Calculated properties

At the r2SCAN meta-GGA level, Cs2Cu3TiF12 (space group P21/c) shows a mean phonon frequency (Cs) of 50 cm-1, a mean phonon frequency (Cu) of 215 cm-1, a mean phonon frequency (Ti) of 360 cm-1 and a mean phonon frequency (F) of 281 cm-1.

At the r2SCAN meta-GGA level, La2Pd6H (space group Fm-3m) shows a formation energy of -0.73 eV per atom.

At the r2SCAN meta-GGA level, Pd3Cu2Au2 (space group C2/m) shows an elastic constant (C11) of 244 GPa, an elastic constant (C12) of 140 GPa, an elastic constant (C13) of 123 GPa, an elastic constant (C22) of 212 GPa, an elastic constant (C23) of 162 GPa and an elastic constant (C33) of 221 GPa.

At the r2SCAN+U+rVV10 level, KWCl6 (space group C2/c) shows a volume of 27.3 Å³ per atom.

According to r2SCAN meta-GGA, Pd6AgZn (space group C2/m) has a mean Bader charge (Pd) of -0.12 e, a mean Bader charge (Ag) of 0.14 e and a mean Bader charge (Zn) of 0.58 e.

According to r2SCAN+D3(BJ)-ATM, a neutral S vacancy (site 1 of 3) in Zn7S5Se2 (space group Imm2) (28-atom cell) has a computed widest gap near the Fermi level of 2.113 eV and a computed gap between filled and empty levels of 2.113 eV.

At the r2SCAN meta-GGA level, U3ZrC4 (space group P2/c) shows a states at Fermi level with spin-orbit coupling of 1.00 per eV per atom.

According to r2SCAN+D4, Si3C2S2 (space group P-4m2) has a shear modulus of 45 GPa and a Young's modulus of 109 GPa.

At the r2SCAN + SOC level, Ni2Rh4IrPt (space group P4/mmm) shows a spin magnetisation of 0.42 T.

At the r2SCAN meta-GGA level, Ta6MnFe5 (space group Immm) shows an elastic constant (C11) of 332 GPa, an elastic constant (C12) of 154 GPa, an elastic constant (C13) of 170 GPa, an elastic constant (C22) of 351 GPa, an elastic constant (C23) of 156 GPa and an elastic constant (C33) of 327 GPa.

According to r2SCAN meta-GGA, Ca4IrIn (space group P-1) has an electrons per atom (filled shells, Ir 5d) of 8.7, a band centre from the Fermi level (filled shells, Ir 5d) of -2.21 eV, an electrons per atom (filled shells, In 5s) of 1.7, a band centre from the Fermi level (filled shells, In 5s) of -5.23 eV, an electrons per atom (filled shells, In 5p) of 3.6 and a band centre from the Fermi level (filled shells, In 5p) of -1.13 eV.

According to HISS, Y2RuZnC (space group P4/mmm) has a density of states within about 0.4 eV of the Fermi level of 0.233 states/eV per atom.

At the r2SCAN meta-GGA level, a (10-11)-oriented ordered Sr0.5Ca0.5CuAs surface (space group P-3m1) (terminated by a half layer of Ca, with Cu beneath) shows an outer atoms move out from slab middle (Ca) of -0.42 Å.

According to DFT (PBEsol), Sc2PS (space group P4/mmm) has a volume of 17.5 Å³ per atom.

At the r2SCAN+rVV10 level, Rb3Bi2ZrTe6 (space group C2/m) shows a formation energy of -0.85 eV per atom.

At the r2SCAN+rVV10 with HSE06 band edges level, Sn vacancy in BaAg2SnSe4 (space group I222) (in the growth that favours it most) shows a formation energy with Fermi level at valence band top (charge 0) of 1.23 eV, a formation energy with Fermi level at valence band top (charge -1) of 1.26 eV, a formation energy with Fermi level at valence band top (charge -2) of 1.39 eV, a formation energy with Fermi level at valence band top (charge -3) of 3.12 eV and a formation energy with Fermi level at valence band top (charge -4) of 3.59 eV.